Simulation summary

## AuGaPd₂Sc₄ (space group R3̄m)
r2SCAN results
quadrupole coupling size (Ga): 6.23 MHz
highest NQR line (Ga): 3.11 MHz

## Sc6MoO12 (space group R-3)
r2SCAN results
quadrupole coupling size (Mo): 2.63 MHz
highest NQR line (Mo): 0.790 MHz

## As₄Ba₂MnPd₃ (space group P4̄m2)
r2SCAN results
quadrupole coupling size (Mn): 15.5 MHz
highest NQR line (Mn): 4.65 MHz

## Al₂H₂V₅ (space group C2/m)
r2SCAN results
quadrupole coupling size (H): 0.033 MHz
highest NQR line (H): 0.029 MHz

## Cu₂MnS₄Ti (space group I4̄2m)
r2SCAN results
quadrupole coupling size (Mn): 13.4 MHz
highest NQR line (Mn): 4.02 MHz
field gradient Vzz (Ti): -0.153 ×10²¹ V/m²
field gradient's asymmetry (Ti): 0.01
quadrupole coupling size (Ti): 0.915 MHz
highest NQR line (Ti): 0.196 MHz

## Bi₂PdRuZr₂ (space group I4̄2d)
r2SCAN results
quadrupole coupling size (Ru): 6.21 MHz
highest NQR line (Ru): 1.86 MHz
field gradient Vzz (Bi): -10.8 ×10²¹ V/m²
field gradient's asymmetry (Bi): 0.80
quadrupole coupling size (Bi): 111 MHz
highest NQR line (Bi): 17.5 MHz

## K₂MoO₂S₂ (space group C2/c)
r2SCAN+rVV10 results
quadrupole coupling size (Mo): 2.17 MHz
highest NQR line (Mo): 0.578 MHz
field gradient Vzz (O): -1.73 ×10²¹ V/m²
field gradient's asymmetry (O): 0.04
quadrupole coupling size (O): 1.07 MHz
highest NQR line (O): 0.321 MHz

## AuBaBi₂Pd (space group P2₁/m)
r2SCAN+rVV10 results
quadrupole coupling size (Pd): 18.1 MHz
highest NQR line (Pd): 5.30 MHz